First-principles data

Task: estimate the r2SCAN+rVV10 result for recoil-free γ-ray resonance absorption by antimony-121 in GaSn2Sb (I-42d).
Answer: Sb isomer shift relative to InSb -0.08 mm/s, Sb quadrupole coupling constant 0.04 mm/s, antimony electric field gradient (V_zz) -0.094 ×10²¹ V/m² and EFG asymmetry parameter η at the Sb site 0.00

Task: estimate the r²SCAN result for the 121Sb Mössbauer spectrum of HfNiSb (P-6m2).
Answer: Sb isomer shift relative to InSb 3.09 mm/s, Sb quadrupole coupling constant -0.12 mm/s, antimony electric field gradient (V_zz) 0.27 ×10²¹ V/m² and EFG asymmetry parameter η at the Sb site 0.00

Task: estimate the r²SCAN result for recoil-free γ-ray resonance absorption by antimony-121 in Ta2Ir2AlSb (I-42d).
Answer: Sb isomer shift relative to InSb 3.03 mm/s, Sb quadrupole coupling constant -0.49 mm/s, antimony electric field gradient (V_zz) 1.11 ×10²¹ V/m² and EFG asymmetry parameter η at the Sb site 0.00

Task: estimate the r²SCAN result for recoil-free γ-ray resonance absorption by antimony-121 in Ir4InSb12 (Im-3).
Answer: Sb isomer shift relative to InSb -0.37 mm/s, Sb quadrupole coupling constant 7.05 mm/s, antimony electric field gradient (V_zz) -16.1 ×10²¹ V/m² and EFG asymmetry parameter η at the Sb site 0.72

Task: estimate the r2SCAN+rVV10 result for the 121Sb Mössbauer spectrum of Nd5Sb3 (P63/mcm).
Answer: Sb isomer shift relative to InSb 1.39 mm/s, Sb quadrupole coupling constant -2.86 mm/s, antimony electric field gradient (V_zz) 6.53 ×10²¹ V/m² and EFG asymmetry parameter η at the Sb site 0.58

Task: estimate the r2SCAN+rVV10 result for recoil-free γ-ray resonance absorption by antimony-121 in Tl2InSbBr6 (R3).
Answer: Sb isomer shift relative to InSb -8.65 mm/s, Sb quadrupole coupling constant 2.59 mm/s, antimony electric field gradient (V_zz) -5.90 ×10²¹ V/m² and EFG asymmetry parameter η at the Sb site 0.00

Q: What does r2SCAN+rVV10 give for recoil-free γ-ray resonance absorption by antimony-121 in AgSbP2S6 (P-1)?
A: The Sb isomer shift relative to InSb is -7.47 mm/s, the Sb quadrupole coupling constant is 3.85 mm/s, the antimony electric field gradient (V_zz) is -8.79 ×10²¹ V/m² and the EFG asymmetry parameter η at the Sb site is 0.24.

Q: What does r²SCAN give for recoil-free γ-ray resonance absorption by antimony-121 in PbCrSbO6 (P-31c)?
A: The Sb isomer shift relative to InSb is 7.75 mm/s, the Sb quadrupole coupling constant is -1.89 mm/s, the antimony electric field gradient (V_zz) is 4.32 ×10²¹ V/m² and the EFG asymmetry parameter η at the Sb site is 0.02.